First-principles data

With DFT-PBEsol, we obtain for the (10-11) face of rhombohedral Fe2O3 in R-3c, rhombohedral (7.8 Å film) a work function of 5.23 eV. In experiments on Fe2O3 (γ, spinel type, Fd-3m), the work function is 3.9 eV.

With DFT-r2SCAN, we obtain for the (101) face of orthorhombic CaRu2B2 in Fddd, orthorhombic a work function of 3.39 eV.

With DFT-r2SCAN, we obtain for the (110) face of L10 NiCu (13.8 Å film) a work function of 4.88 eV.

With DFT-PBEsol, we obtain for the (100) surface of HfTiN2 in P4/nmm (7.8 Å film) a work function of 3.12 eV.

Calculations on the (010) face of orthorhombic NiGe (6.9 Å film) with DFT-PBEsol yield a work function of 4.68 eV.

Calculations on the (102) face of monoclinic Ba2Pt2SiAs in P2_1, monoclinic with DFT-r2SCAN yield a work function of 3.02 eV.

Calculations on a sheet of TiSnSe4 in P2/m (2 layers) with DFT (LDA) yield a work function of 5.90 eV.

Calculations on the (11-20) face of rhombohedral Ti2NP in R-3m, rhombohedral (4.8 Å film) with DFT (LDA) yield a work function of 4.48 eV.

Calculations on the (100) surface of HfPtSi2 in Pmn21 (4.1 Å film) with DFT-PBE yield a work function of 4.48 eV.

With DFT-PBE, we obtain for the (10-10) face of trigonal YSc2N3 in P-3m1, trigonal (8.5 Å film) a work function of 3.68 eV.

With DFT-PBE, we obtain for the (100) surface of CeAsS in P4/nmm (3.9 Å film) a work function of 4.24 eV.

Calculations on the (10-11) face of hexagonal LiAg3 in P6_3/mmc, hexagonal (10.1 Å film) with DFT-r2SCAN yield a work function of 3.49 eV.